DFT results

Calculations on Au14 Ga1 Mn1 [Amm2] with r²SCAN yield a Mn spin moment magnitude (with SOC) of 4.26 μ_B. Calculations on Cs3 F9 Hg2 Ni1 [P3̄m1] with r2SCAN+U yield a Ni spin moment magnitude (with SOC) of 1.74 μ_B. Calculations on C6 Nb1 Ta2 U3 [C2/m] with r²SCAN yield a U spin moment magnitude (with SOC) of 0.99 μ_B. Calculations on Cr1 I6 In1 [C2] with r2SCAN+U+rVV10 yield a Cr spin moment magnitude (with SOC) of 3.19 μ_B. Calculations on Ce5 N6 Np1 [C2/m] with r²SCAN yield a Ce spin moment magnitude (with SOC) of 0.60 μ_B, a Np spin moment magnitude (with SOC) of 2.65 μ_B and a total spin mag. moment incl. SO coupling of 6.61 μB per formula unit. With r2SCAN+U, we obtain for Ni3 O8 Pa2 [C2/m] a Ni spin moment magnitude (with SOC) of 1.67 μ_B. Calculations on Ag1 O9 Pu2 Rb3 [P3̄m1] with r²SCAN yield a Pu spin moment magnitude (with SOC) of 1.16 μ_B. With r2SCAN+U+rVV10, we obtain for Tl2AgMnCl5 [Cmc21] a Mn spin moment magnitude (with SOC) of 4.51 μ_B. Calculations on Sr2GaIrO6 [C2/m] with r²SCAN yield an Ir spin moment magnitude (with SOC) of 0.65 μ_B. With r2SCAN+rVV10, we obtain for I6 Li1 Np1 [P3̄1m] a Np spin moment magnitude (with SOC) of 2.61 μ_B. With r²SCAN, we obtain for Cs2 F12 Pu1 Zn3 [R3̄m] a Pu spin moment magnitude (with SOC) of 3.34 μ_B and a total spin mag. moment incl. SO coupling of 3.81 μB per formula unit. With r²SCAN, we obtain for C1 Co1 Fe2 Sn1 [Cmmm] a Fe spin moment magnitude (with SOC) of 2.30 μ_B.